{"compound": "chalcopyrite CaGeN2", "method": "perturbation theory (r2SCAN)", "ion-clamped dielectric constant passed to AMSET": 5.2}
{"compound": "CaPb4Se5", "space_group": "I4/m", "system": "temperature: 600, bands: hse06, carriers: electrons, doping: 19", "method": "perturbation theory (r2SCAN)", "ion-clamped dielectric constant passed to AMSET": 13.2}